First-principles data

| Compound | Space group | Theory | ρ [g cm⁻³] | Cohesive energy E_c [eV per atom] | DOS at E_F [per eV per atom] |
|---|---|---|---|---|---|
| Mg3B4 | Immm | r2SCAN | 2.49 | 4.33 | 0.163 |